GdIn in Pmmm, no. 47 / r2SCAN / log moment slope with log volume: 0.06 / hydrostatic bulk modulus: 57.1 GPa
BaFeN$_2$ in C2/c, no. 15 / r2SCAN / log moment slope with log volume: 1.08 / hydrostatic bulk modulus: 67.8 GPa